DFT results

1. TaOIBr in C2/m, no. 12: r²SCAN+rVV10 unit cell volume 393.4 Å³, number of formula units Z 4
2. MnNiSe$_3$ in R$\bar{3}$, no. 148: MACE-MPA-0 (machine-learned potential) (remark: not the ground state) unit cell volume (hexagonal axes) 570.7 Å³, number of formula units Z 6
3. Cs$_2$SnP$_2$ in Ibam, no. 72: MS-PBEl unit-cell volume 794.6 Å³, number of atoms in the cell 20
4. CTe2 in Pbcn: r²SCAN+D3(BJ) unit cell volume 419.2 Å³, number of formula units Z 4
5. RbKCd$_2$Cl$_4$Br$_2$ in I4/mmm, no. 139: MS2 cell volume V 592.5 Å³, number of formula units Z 2
6. Au$_6$Ge$_2$Bi in C2/m, no. 12: r2SCAN conventional cell volume 367.2 Å³, number of formula units Z 2
7. OsAg$_2$CuO$_4$ in P2/m, no. 10: r2SCAN volume of the unit cell (Z = 1) 101.3 Å³
8. Ca$_3$Zn in Pm$\bar{3}$m, no. 221: PET-OMat-S (machine-learned potential) cell volume 130.4 Å³, number of formula units Z 1
9. Li$_2$HfBr$_6$ in P$\bar{3}$1c, no. 163: r²SCAN+rVV10 unit cell volume (18 atoms) 474.8 Å³, volume per atom 26.38 Å³
10. Hg3ZnSe3Te in Pmm2: PBEsol unit cell volume (8 atoms) 229.2 Å³
11. HfZr2SiO8 in P-4m2: SevenNet-0 (machine-learned potential) unit cell volume 130.7 Å³, number of atoms in the cell 12, volume per atom 10.89 Å³
12. BaSbO$_3$ in R$\bar{3}$, no. 148: HSE06 cell volume V (hexagonal axes, 30 atoms) 455.1 Å³
13. Pd$_6$Au$_2$In in C2/m, no. 12: r2SCAN cell volume V 287.1 Å³, number of formula units Z 2, volume per atom 15.95 Å³
14. Hf$_5$MnRh$_4$ in P4/mmm, no. 123: r²SCAN+rVV10 unit-cell volume 166.7 Å³, number of atoms in the cell 10
15. TaNb5P6 in Amm2: PET-MAD-S 1.6 (machine-learned potential) conventional cell volume (Z = 2) 382.3 Å³
16. BaGa$_2$As$_2$ in P2$_1$/c, no. 14: r2SCAN conventional cell volume 519.8 Å³, number of atoms in the cell 20
17. Bi3AsS6 in P21/m: HSE06+D3 cell volume 484.4 Å³, number of formula units Z 2
18. LaZn$_2$GaAl in Imm2, no. 44: LDA cell volume 186.0 Å³, number of atoms in the cell 10, volume per atom 18.60 Å³
19. NbMoAs$_2$ in P$\bar{6}$m2, no. 187: SevenNet-l3i5 (machine-learned potential) cell volume V (Z = 1) 69.37 Å³, volume per atom 17.34 Å³
20. Li$_2$TaVO$_6$ in R$\bar{3}$, no. 148: PET-OMat-S (machine-learned potential) volume of the conventional unit cell (hexagonal axes) 305.2 Å³, number of formula units Z 3, volume per atom 10.17 Å³
21. NiAs-type CrTe: HSE06 volume of the conventional unit cell (4 atoms) 94.94 Å³
22. cubic inverse perovskite Ca$_3$GeO: PBEsol unit-cell volume (Z = 1) 102.2 Å³
23. TiTaPd$_4$ in P4/mmm, no. 123: r2SCAN cell volume (Z = 1) 93.24 Å³
24. BaBeTiO$_4$ in Cm, no. 8: r2SCAN conventional cell volume (Z = 2) 213.5 Å³, volume per atom 15.25 Å³